First-principles data

compound	symmetry	functional	result	lab value
orthorhombic RhLaSi2	Cmcm	r2SCAN	electron phonon coupling lambda 0.70; three lowest branches share of lambda 33 %; superconducting temperature 4.3 K; superconducting temperature anisotropic 4.6 K; superconducting temperature by McMillan's formula 4.8 K; superconducting temperature by Allen and Dynes formula 5.0 K	superconducting temperature = 3.42 K (oC16 (CeNiSi2 type))
Ta5As4	I4/m	PBEsol+SOC	electron phonon coupling lambda 0.31; three lowest branches share of lambda 18 %; superconducting temperature 0.00 K; superconducting temperature anisotropic 0.00 K; Sommerfeld coefficient with phonon enhancement 9.9 mJ/(K² mol of formula units); states of both spins at Fermi level 0.35 per eV per atom	-